First-principles data

## cubic perovskite CsHgF3 (space group Pm-3m)
self-consistent phonons (a learned potential corrected by r²SCAN, on DFT's structure as the potential relaxed it when warm) results
onset temperature of phonon stability (SCPH, ML potential corrected to r²SCAN): 0.0 K
static frequency of the softest cell-doubling mode at 300 K (SCPH, r2SCAN-corrected potential): 44 cm^-1
static-limit frequency of the softest q = 0 optical phonon at 300 K from SCPH with a machine-learned force field corrected to r²SCAN: 65 cm^-1
static frequency of the lowest zone-center optical phonon, if polar, at 300 K (SCPH, r2SCAN-corrected potential): 65 cm^-1
static frequency of the softest supercell mode at 300 K from SCPH with an r2SCAN-corrected MLIP: 26 cm^-1
vibrational entropy at 300 K from SCPH with an r2SCAN-corrected machine-learning potential: 199.0 J/(mol K)